First-principles data

Crystal, Space group, System, Functional, Remark, Result, lab value
VCr3Mn4, No. 47, -, DFT (r2SCAN), -, unscreened plasma frequency 4.31 eV; root-mean-square Fermi velocity 4.73 ×10⁵ m/s; ρ·λ 13.5 ×10⁻¹⁶ Ω m²; minimum unscreened plasma frequency 3.81 eV; largest principal plasma frequency 5.08 eV; ρλ product along the best axis 9.39 ×10⁻¹⁶ Ω m², -
Ti3Au2Ga3, Immm, -, DFT (r2SCAN), -, interband imaginary permittivity ε″ at 3 eV 17; interband imaginary permittivity ε″ at 5 eV 13, -
SrAl2C2, No. 164, T = 600 K, DFT (r2SCAN), -, phononic part of the thermal conductivity for heat flow along the crystallographic a axis 11 W m-1 K-1; b-axis lattice thermal conductivity 11 W m-1 K-1; c-axis lattice thermal conductivity 5.9 W m-1 K-1, -
Ta–O glass (28.6 at.% Ta and 71.4 at.% O), -, nickel interstitial defect (Ni_i), hybrid DFT (HSE06), this method missed its lab check; a learned potential made the glass, "standard deviation over sites of the vertical charge transition level above the VBM, charge +3 to +2 0.38 eV; standard deviation over sites of the vertical charge transition level above the VBM, charge +2 to +1 0.26 eV; standard deviation over sites of the vertical charge transition level above the VBM, charge +1 to +2 0.45 eV; standard deviation over sites of the vertical charge transition level above the VBM, charge 0 to +1 0.57 eV", -
ZnO, No. 160, -, DFT (r2SCAN), -, frequency of the lowest Γ-point optical mode (negative values denote imaginary frequencies) 79.30 cm^-1; lattice thermal conductivity (κxx + κyy + κzz)/3 at 300 K 42.04 W m-1 K-1; κL perpendicular to c at 300 K 41.90 W m-1 K-1; phonon thermal conductivity along the c-axis at 300 K 42.33 W m-1 K-1; Tr(κL)/3 at 300 K with zero isotopic mass variance 46.70 W m-1 K-1, "ZnO (P63mc): thermal conductivity = 60 W/(m K) (ceramic, 298 K, 0.5% porosity), thermal conductivity = 54 W/(m K) (single crystal, along c, 300 K); ZnO (wurtzite, P63mc): thermal conductivity = 60 W/(m K) (in the basal plane)"
Ge0.11Si0.11As0.3Te0.48 glass, -, -, r²SCAN+rVV10, a learned potential made the glass, Born effective charge averaged over As atoms 0.22 e; Born effective charge averaged over Ge atoms 2.05 e; Born effective charge averaged over Si atoms 1.73 e; Born effective charge averaged over Te atoms -1.00 e, -
Sr3CuGa2, No. 62, -, DFT (r2SCAN), -, cell volume per atom 30.5 Å^3/atom, -
Ti2Mn2RhIrAl2, No. 115, -, DFT (r2SCAN), -, net spin moment 0.00 μ_B/atom, -
Zr2GeSiTe2, No. 115, -, r²SCAN+rVV10, -, modulus of rigidity (G) 43.4 GPa; Young's modulus E 102 GPa; Poisson ratio 0.17; crystallographic density Dx 6.60 g/cm3; K 35.0 GPa; universal anisotropic index 3.8, -
ScTiRu6B, No. 216, -, DFT (PBEsol), -, cell volume per atom 13.6 Å^3/atom, -
SrCuN, No. 15, -, r²SCAN shifted to the HSE06 gap, -, calculated onset–gap separation (E_onset − E_gap) 0.02 eV; photon energy hν at the 10 per micron onset of direct absorption 2.07 eV; direct absorption coefficient at 589 nm 11 per μm; ideal solar cell efficiency for a 0.5 μm thick absorber with direct absorption only 32.7 %, -
Zr2NiRuSb2, No. 122, Mössbauer signal from 99Ru nuclei, DFT (r2SCAN), -, isomer shift at Ru nuclei with respect to a metallic Ru absorber -0.32 mm/s; ruthenium nuclear quadrupole coupling e²Qq 0.05 mm/s; principal component of the electric field gradient at the ruthenium site 0.59 ×10²¹ V/m²; electric field gradient asymmetry η at the ruthenium nucleus 0.00, -
AgAlSnS4, No. 82, -, DFT (r2SCAN), -, modulus of rigidity (G) 16.6 GPa; Young's modulus E 43.1 GPa; Poisson ratio 0.30; crystallographic density Dx 3.75 g/cm3; K 35.4 GPa; universal anisotropic index 1.3, -
Pt (111)/LiTaO3 (10−10), -, -, r²SCAN+rVV10 with HSE06 band edges, -, n-SBH 2.07 eV, -
Sc5Pd4Al, -, "(101) thin film, film thickness ~10 Å, {510}-oriented with respect to the parent cubic axes", DFT (r2SCAN), -, calculated bandgap 0.00 eV, -
Ba6O5F, No. 12, "(010) surface, 11.6 Å slab", DFT (PBEsol), -, D(E) averaged from about 0.2 eV below to about 0.2 eV above EF 0.300 states/eV per atom, -